Calculated properties

At the r²SCAN+U level, NiCr3(OH)6Cl2 (No. 166) shows a total spin moment of 10.00 μB/formula unit. According to r2SCAN, AgCd2AlTe4 (No. 82) has a total spin moment of 0.00 μB/formula unit. At the r2SCAN level, TiTa3Si2 (No. 22) shows a total spin moment of 0.00 μB/formula unit. At the r2SCAN level, Ti2MnRh3 (No. 65) shows a total spin moment of 4.53 μB/formula unit. At the r²SCAN+U level, o-yttrium manganite shows a total spin moment of 4.0 μB/formula unit. According to r2SCAN, La2Au3Al4Ge (P4mm) has a total spin moment of 0.00 μB/formula unit. At the r²SCAN+rVV10 level, RaIrCl6 (No. 15) shows a total spin moment of 0.00 μB/formula unit. According to r2SCAN, CaNb6Ga (No. 129) has a total spin moment of 0.00 μB/formula unit. At the PBE level, Li2AuGe (No. 216) shows a total spin moment of 0.00 μB/formula unit. At the r²SCAN+rVV10 level, Hg3Ga2Te5Br2 (Amm2) shows a total spin moment of 0.00 μB/formula unit. At the r²SCAN+U level, Y7HfGeW7O32 (No. 1) (remark: the magnetic order is undecided) shows a total spin moment of 7.00 μB/formula unit. According to r²SCAN+rVV10, Bi2In4S9 (No. 11) has a total spin moment of 0.00 μB/formula unit.